Simulation summary

compound; space group; case; theory; remark; result
monoclinic CsGeSbTe₃; P2₁/m; -; r²SCAN+rVV10; -; "hole mass along the b-axis 0.23 m0; hole effective mass along the c axis 0.62 m0; m_h* normal to the bc plane 11 m0"
HfSiO4; I41/amd; F on O's site next to a vacancy of O; HSE06; -; "metastable (3+/2+) thermodynamic transition level above the valence band edge 4.17 eV; metastable (3+/2+) thermodynamic transition level below the conduction band edge 3.07 eV; metastable (2+/+) thermodynamic transition level above the valence band edge 2.29 eV; metastable (2+/+) thermodynamic transition level below the conduction band edge 4.95 eV; metastable (+/0) thermodynamic transition level above the valence band edge 5.66 eV; metastable (+/0) thermodynamic transition level below the conduction band edge 1.58 eV"
KMgAlBr6; P-31c; -; r²SCAN+rVV10; -; "energy above the ground-state hull 68 meV/atom; energy of cohesion 3.26 eV per atom; crystallographic density D_x 3.45 g/cm^3"
V2IrPd; P4/mmm; -; r2SCAN; -; E_form -0.4 eV per atom
tetragonal AlCu₂BS₄; I-4; substitutional Ni impurity at the Cu site, site 2c at 0 0.5 0.25; r²SCAN with HSE06 band edges; -; "(+/0) thermodynamic transition level above the valence band edge 0.69 eV; (+/0) thermodynamic transition level below the conduction band edge 2.31 eV; (0/−) thermodynamic transition level above the valence band edge 2.18 eV; (0/−) thermodynamic transition level below the conduction band edge 0.82 eV"
orthorhombic GaSc₃Te₆; Cmc2₁; Ga-on-Te antisite defect, site 4a at 0 0.46 0.8; HSE06; further charges may be stable; "(3+/+) thermodynamic transition level above the valence band edge 0.23 eV; (3+/+) thermodynamic transition level below the conduction band edge 0.82 eV; (+/0) thermodynamic transition level above the valence band edge 0.91 eV; (+/0) thermodynamic transition level below the conduction band edge 0.14 eV; (0/−) thermodynamic transition level above the valence band edge 0.95 eV; (0/−) thermodynamic transition level below the conduction band edge 0.11 eV"
rhombohedral RaNi₃V₂O₁₀H₂; R-3m; -; r²SCAN+U; -; average volume per atom 12 Å³/atom
interface between TiS and AlAs (001); -; -; r²SCAN with HSE06 band edges; this method failed its lab check; "electron barrier height 1.01 eV; hole barrier height 0.99 eV"
C14H26Cu2N4O10; P-1; -; r²SCAN+rVV10; -; "energy above the ground-state hull 142 meV/atom; energy of cohesion 4.51 eV per atom; crystallographic density D_x 1.82 g/cm^3"
tetragonal Pt₆FeMn; P4/mmm; -; r2SCAN; -; "manganese site moment 4.10 μB; iron site moment 3.57 μB"
orthorhombic PdNbSi; Pnma; -; PET-OMAD-S (machine-learned potential); without LO-TO splitting; highest-frequency Γ mode without LO–TO splitting 378 cm⁻¹
hexagonal Ga₆Ni₄Y; P-6m2; -; r2SCAN; -; "modulus of rigidity 49.3 GPa; Young's modulus E 132 GPa; Poisson's ratio 0.33; crystallographic density D_x 7.74 g/cm^3; modulus of hydrostatic compression 132 GPa; Ranganathan–Ostoja-Starzewski anisotropy index 0.17"